B in place of Ge at the interface of GeO2 on Ge(111), 1.79×10¹⁴ per cm² | r²SCAN (remark: includes band bending; an idealized interface; this method failed its lab check) | dopant-induced potential step at the GeO2/Ge interface (positive when GeO2 bands rise relative to Ge) 0.30 eV
PdAuZn in Cm | r²SCAN | CIE L* 81 | a* 1 | b* (CIELAB color) 6 | metric chroma C*_ab 6
CsAgPuTe3 in Cmcm | r2SCAN+rVV10 | NN Ag–Te separation 2.76 Å | NN Pu–Te separation 3.06 Å | NN Cs–Te separation 3.80 Å
CaV4O4(PO4)4 in P-1 | r2SCAN+U | m_e*[100] 1.2 m0 | electron effective mass at 22° from the b axis 16 m0
Gd7O12 in R-3 | HSE06 | theoretical energy gap for one spin direction 6.45 eV
Ima2 Sr2In2O5(100) on P4mm BaTiO3(110) | r2SCAN+rVV10 | closest atomic contact across the interface 1.88 Å
BaMn2Bi2 in I4/mmm, (101) surface, ending in Bi over Mn | r2SCAN+rVV10 | theoretical surface electronic gap 0.42 eV
Ni2Pd5Cu4Au in Pmma | r²SCAN | K_0 177 GPa
C13H19AlCl2N2 in C2/c | r2SCAN+rVV10 | electric field gradient V_zz at N 5.43 ×10²¹ V/m² | EFG asymmetry (N) 0.49 | absolute value of eQV_zz/h at the nitrogen nucleus 2.68 MHz | highest N NQR frequency 2.34 MHz | electric field gradient V_zz at Al -1.94 ×10²¹ V/m² | EFG asymmetry (Al) 0.74
CaY5Sb6 in C2/m | r2SCAN+rVV10 | DOS(E_F) (with SOC) 0.22 per eV per atom
Fe13Ga3 in Amm2, at 10 GPa | PBEsol+SOC | DOS within ~0.4 eV of E_F 0.879 states/eV per atom | max. atomic spin moment m_s 2.375 Bohr magnetons | maximum absolute site-resolved orbital moment m_orb 0.067 Bohr magnetons
Ba2OS in Pmn2_1 | HSE06 | ε_inf 4.08 | refractive index n 2.02 | optical birefringence 0.012 | reflectance in the transparent region below the gap 0.114 | electronic dipole polarizability 13.0 Å³ per formula unit
Ca2ZnP2 in P6_3/mmc | r²SCAN (remark: has imaginary modes) | wavenumber of the most imaginary phonon mode -18 cm^-1 | phonon cutoff frequency 357 cm^-1 | highest LO phonon frequency at Γ 357 cm^-1
SrGa12O19 in P63mc | r2SCAN with spin–orbit coupling | valence-band spin splitting Δ_v 0.00 meV | spin-orbit-induced spin splitting in the conduction band 0.00 meV
Sr2Zn2In2Al3Ga in C2 | PET-OMat-S (machine-learned potential) | lowest ω_opt(Γ) (< 0 if imaginary) 58.83 cm^-1
C20H12Cd3N14S6 in P-1 | r2SCAN+rVV10 shifted to the HSE06 gap | n (λ = 589 nm, E at 25° to a) 1.73 | refractive index n at 45° from [010] (λ = 589 nm) 1.83 | n at 589 nm along the indicatrix axis 19° from the crystallographic c axis 2.25